La4InAgS8 in F-43m / DFT (LDA) (remark: doubtful: it includes the strain energy of another functional's geometry) / mixing enthalpy with respect to F$\bar{4}$3m La$_{5}$AgS$_{8}$ and F$\bar{4}$3m In$_{5}$AgS$_{8}$ 19.23 meV atom⁻¹